Computed values

Crystal  Space group  Method  Result
Al4Si3O12  C2/m  DFT (r2SCAN)  unit cell volume 335.2 Å³; number of formula units Z 2
tetragonal Ba2RuNbO6  I4/mmm, no. 139  PET-OMat-S (machine-learned potential)  unit cell volume 274.6 Å³; number of atoms in the cell 20